Calculated properties

Calculations on Ga4GeSb2Te [No. 121] with r2SCAN yield a calculated lowest direct bandgap of 0.50 eV.
With r2SCAN, we obtain for Ba3Au2Al7 intermetallic [No. 166] an ε2^inter(0.5 eV) of 67, an ε2^inter(0.75 eV) of 54, an ε2^inter(1 eV) of 40, an ε2^inter(1.25 eV) of 28, an ε2^inter(1.5 eV) of 23 and an ε2^inter(2 eV) of 18.
With r2SCAN+U, we obtain for Co3Mn3Ti2O16 (cobalt manganese titanium oxide) [No. 8] a n(O 2p) per atom summed over filled states of 4.8 and a mean energy of the filled oxygen 2p states measured from the valence band edge of -2.77 eV.
Calculations on NbMn2 [P63/mmc] with r2SCAN with spin–orbit coupling yield a magnetocrystalline anisotropy K of 0.98 MJ/m³ and a magnetocrystalline anisotropy (MCA) of 0.14 meV per magnetic atom.
With HSE06, we obtain for Rb3HgMn2Cl9 (rubidium mercury manganese chloride) [No. 164] a largest absolute integrated magnetization in any Mn atomic sphere of 4.45 μB.
With r2SCAN, we obtain for Sr3In9Sn2 intermetallic [No. 71] a n(In 5s) per atom summed over filled states of 1.2, an occupied In 5s band center relative to the Fermi level of -5.49 eV, a n(In 5p) per atom summed over filled states of 2.2, an occupied In 5p band center relative to the Fermi level of -2.99 eV, a n(Sn 5s) per atom summed over filled states of 1.5 and an occupied Sn 5s band center relative to the Fermi level of -6.90 eV.
Calculations on CoAlW2O8 (cobalt aluminum tungsten oxide) [No. 2] with r2SCAN+U yield an E above hull of 52 meV/atom and a volumetric mass density of 7.68 g/cm^3.
Calculations on AgScSn2Te4 (silver scandium tin telluride) [No. 10] with r2SCAN+rVV10 yield a K/μ of 2.11, a longitudinal wave speed cL of 3.66 km s⁻¹, a S-wave velocity VS of 1.98 km s⁻¹, an average sound speed v_avg of 2.21 km s⁻¹, a Debye characteristic temperature of 214 K and a minimum lattice thermal conductivity of 0.45 W/m·K.
With HSE06, we obtain for Zn(i) in ordered Mg0.75Zn0.25O [No. 65] (remark: further charges may be stable) a (1+/2+) defect level above the top of the valence band of 4.33 eV and a (1+/2+) defect level below the bottom of the conduction band of 0.95 eV.
With r2SCAN, we obtain for LaRh3Zn2 intermetallic [No. 191] a real part ε1 of the complex permittivity for 633 nm light of -8.7 and an imaginary permittivity ε″ at 633 nm of 17.
With r2SCAN, we obtain for CaSnTe2 (calcium tin telluride) [No. 166] (remark: without LO-TO splitting) a highest Γ-point phonon frequency of 182 cm-1.
With r2SCAN+U, we obtain for Ni5Se4O12Br2 [No. 2] (T/K = 600) a phonon frequency below which 50% of the heat is carried for a grain size of 100 nm of 46 cm-1 and a phonon frequency below which 90% of the heat is carried for a grain size of 100 nm of 223 cm-1.
Calculations on AgAu4Al intermetallic [No. 65] with r2SCAN yield an average net Bader charge per Ag atom of 0.25 e, an average net Bader charge per Au atom of -0.58 e and an average net Bader charge per Al atom of 2.08 e.
Calculations on NiGa2Al6 intermetallic [No. 71] with r2SCAN yield an unscreened free-carrier plasma energy ħω_p of 5.09 eV, a minimum unscreened plasma energy over polarizations of 4.83 eV, a lowest plasmon excitation energy of 15.21 eV, a fraction of incident sunlight absorbed by an opaque specimen of 41 %, a luminous transmittance of a 10 nm thick film of 9 % and an energy width ΔE of the hyperbolic window of 0.00 eV.
With r2SCAN, we obtain for Ni2AuIn intermetallic [No. 119] a formation enthalpy of -0.03 eV atom⁻¹.
With r2SCAN+rVV10, we obtain for RaYbAgSe3 (radium ytterbium silver selenide) [No. 63] an Ag-4d N(EF) per eV per Ag atom of 0.11, a Ra-6d N(EF) per eV per Ra atom of 0.031, an Yb-5d N(EF) per eV per Yb atom of 0.036, an Yb-4f N(EF) per eV per Yb atom of 1.76 and a Se-4p N(EF) per eV per Se atom of 0.26.
Calculations on BaSrOTe [Cmcm] with r2SCAN+rVV10 shifted to the HSE06 gap yield a long-wavelength limit of the optical refractive index n∞ of 2.16, an ε_inf of 4.69, a refractive index n (λ = 589 nm) of 2.28, a birefringence Δn at long wavelengths of 0.039, a birefringence at a wavelength of 589 nm of 0.058 and an Abbe coefficient of 13.
Calculations on LaNi4Ge2 (lanthanum nickel germanide) [No. 166] with r2SCAN yield an energy width ΔE of the hyperbolic window of 0.00 eV and an average imaginary part of the interband relative permittivity (800–2500 nm) of 32.
With r2SCAN, we obtain for RbK2GdAs2O8 [No. 164] an electron effective mass in the ab plane of 2.2 m_0 and an effective electron mass in the c direction of 2.3 m_0.
Calculations on Sc2Pt4Ga3 intermetallic [No. 12] with r2SCAN yield an unscreened free-carrier plasma energy ħω_p of 3.64 eV, a minimum unscreened plasma energy over polarizations of 2.97 eV, a lowest plasmon excitation energy of 14.14 eV, a negative of the ratio of the real to the imaginary part of the permittivity at 633 nm of 0.14, a fraction of incident sunlight absorbed by an opaque specimen of 43 % and a luminous transmittance of a 10 nm thick film of 27 %.
With r2SCAN, we obtain for Gd2Te4O11 [No. 15] a modulus of the Gd atomic spin moment with SO coupling of 6.84 μB.
Calculations on Na2KPO4 [No. 114] with r2SCAN, of the electrons alone, at long wavelengths yield a n_max − n_min of 0.005 and an optical refractive index of 1.516.
With vdW-DF-C09, we obtain for Cd2ScPd3 intermetallic [No. 123] a formation enthalpy of -0.66 eV atom⁻¹.
With r2SCAN+rVV10, we obtain for the (11-23) facet of lead(II) telluride [No. 194] an E_surf of 0.41 J/m2.
Calculations on Sc4CuIn3 intermetallic [No. 123] with r2SCAN yield a n(Sc 3d) per atom summed over filled states of 1.9, an occupied Sc 3d band center relative to the Fermi level of -1.69 eV, a n(Cu 3d) per atom summed over filled states of 9.7, an occupied Cu 3d band center relative to the Fermi level of -3.45 eV, a n(In 5s) per atom summed over filled states of 1.2 and an occupied In 5s band center relative to the Fermi level of -5.97 eV.
With r2SCAN, we obtain for Pb(Sn) (site 6 of 8) in Au5Cu3Sn8 intermetallic [No. 156] (substitution level 1/24) an average DOS within approximately ±0.4 eV of the Fermi level of 0.329 states/eV per atom.
With r2SCAN shifted to the HSE06 gap, we obtain for GaHo4SbS9 [No. 41] a long-wavelength limit of the optical refractive index n∞ of 2.66, an ε_inf of 7.06, a refractive index n (λ = 589 nm) of 2.84, a birefringence Δn at long wavelengths of 0.120, a birefringence at a wavelength of 589 nm of 0.158 and an Abbe coefficient of 11.
With vdW-DF-cx, we obtain for HfNb3S8 (hafnium niobium sulfide) [No. 10] a mean atomic volume of 19.3 Å³ per atom.
Calculations on Zr3VP8O28 [No. 1] with HSE06 yield a calculated electronic band gap of 2.86 eV.
Calculations on Ni(Sb) in CoSbS3 [No. 62] with r2SCAN with HSE06 band edges yield a (1-/0) defect level above the top of the valence band of 0.21 eV, a (1-/0) defect level below the bottom of the conduction band of 0.84 eV, a (2-/1-) defect level above the top of the valence band of 0.95 eV and a (2-/1-) defect level below the bottom of the conduction band of 0.11 eV.
With r2SCAN, we obtain for TaCo3 intermetallic [No. 69] an a of 5.101 Å, a unit-cell parameter b of 5.101 Å, a c-axis lattice parameter of 7.444 Å, a volumetric mass density of 12.27 g/cm^3, an average nearest-neighbor distance of 2.550 Å and an average distance from Co to its 12 nearest neighbors of 2.578 Å. Measurements on TaCo3 (α, Cu3Au type, Pm-3m) find a density of 12.25 g/cm³ (X-ray density, metastable phase, X-ray diffraction).
With r2SCAN+rVV10, we obtain for molybdenum sulfide selenide [No. 187] (T/K = 600) a cubic-to-harmonic force ratio in percent at classical thermal displacements of 17, a percent 4-phonon contribution to τ⁻¹ of heat-carrying phonons of 4 and a percent of lattice heat conduction due to interband phonon tunneling of 0.00.